At the PBEsol level, AgAu5 in #187 shows a phonon resistivity ρ_ph perpendicular to c at T = 300 K of 2.731 μΩ-cm, a ρ_c (phonon-limited, 300 K) of 4.008 μΩ-cm, an electron-phonon coupling constant λ of 0.200 and an electronic mean free path at T = 300 K of 29.82 nm.